DFT results

K2GeF6 (P-3m1), Al on Ge's site | HSE (remark: further charges may be stable) | transition level above valence band (0/-1): 1.97 eV | transition level below conduction band (0/-1): 6.77 eV
FeCo₂PtNi₄ (Pmmm, no. 47) | EAM (force field) | lowest optical phonon at the zone centre (negative if imaginary): 115.2 cm⁻¹
Sr₄CoTaO₈ (Cmmm, no. 65), 600 K | r2SCAN+U | frequency below which heat is carried (50%): 66 cm-1 | frequency below which heat is carried (90%): 349 cm-1
Hf₂TaZn₆ (P6/mmm, no. 191) | r²SCAN | absorption of a small sphere in water (400 to 700 nm): 15 μm²/μm³ | absorption of a small sphere in water (700 to 1350 nm): 5.5 μm²/μm³
CaCoP (P2₁3, no. 198) | r²SCAN | plasma frequency: 2.25 eV | rms Fermi velocity: 3.57 ×10⁵ m/s | resistivity times mean free path: 35.0 ×10⁻¹⁶ Ω m²
CaMg₅In₆ (Immm, no. 71) | r²SCAN | elastic constant (C44): 20.4 GPa | elastic constant (C55): 23.9 GPa | elastic constant (C66): 18.7 GPa
Ca₂CuAuAs₂ (P6̄m2, no. 187) | HSE | calculated band gap: 0.00 eV
ScZn₂In (P4/mmm, no. 123) | r²SCAN | interband ε2 (3 eV): 13 | interband ε2 (5 eV): 10